First-principles data

Compound & Symmetry & Functional & Remark & ΔH_mix relative to Sc6TaO12 (R-3) and Lu6TaO12 (R-3) [meV per atom] \\
\hline
Lu3Sc3TaO12 & R3 & optB88-vdW & doubtful: it includes the strain energy of another functional's geometry & 9.776 \\